{"compound": "CuIr", "space_group": "Pm-3m", "method": "HSE06 hybrid DFT", "bulk modulus [GPa]": 254}
{"compound": "MAX-phase Ti2AlN(0001) on top of spinel ZnRh2O4(111)", "method": "r²SCAN+rVV10", "shortest distance across [Å]": 2.02, "interface dipole [eV]": 1.58}
{"compound": "HoLiO2", "space_group": "P21/c", "system": "electrons", "method": "HSE06 hybrid DFT", "highest power factor over relaxation time (300 K) [×10¹⁰ W/(m K² s)]": 2.8, "highest power factor over relaxation time (600 K) [×10¹⁰ W/(m K² s)]": 7.8, "highest power factor over relaxation time (900 K) [×10¹⁰ W/(m K² s)]": 14}
{"compound": "C2H8Cl3CuN (dimethylammonium copper trichloride)", "space_group": "P-1", "method": "r²SCAN+rVV10", "bulk over shear modulus": 1.91, "longitudinal sound speed [km/s]": 3.45, "transverse sound speed [km/s]": 1.92, "mean sound speed [km/s]": 2.13, "Debye temperature [K]": 282, "minimum lattice thermal conductivity [W/(m K)]": 0.80}
{"compound": "Sn4Cu2Y3", "space_group": "C2/m", "method": "r2SCAN meta-GGA", "plasma frequency [eV]": 3.10, "rms Fermi velocity [×10⁵ m/s]": 4.66, "resistivity times mean free path [×10⁻¹⁶ Ω m²]": 26.0, "lowest plasma frequency [eV]": 2.42, "highest plasma frequency [eV]": 3.44, "resistivity times mean free path along best axis [×10⁻¹⁶ Ω m²]": 22.6}
{"compound": "Tl3PS4 (thallium tetrathiophosphate)", "space_group": "Pnma", "method": "r²SCAN+rVV10 shifted to the HSE06 gap", "refractive index at 589 nm (along a)": 2.81, "refractive index at 589 nm (along b)": 2.82, "refractive index at 589 nm (along c)": 2.81}
{"compound": "Sn6AgSr2", "space_group": "Amm2", "method": "r2SCAN meta-GGA", "elastic constant (C44) [GPa]": 22.5, "elastic constant (C55) [GPa]": 20.9, "elastic constant (C66) [GPa]": 33.6}
{"compound": "B2 TbMg(110) on top of cubic PbTe(110)", "method": "r²SCAN+rVV10", "remark": "this method failed a lab check: work of separation", "work of separation [J/m²]": 1.60}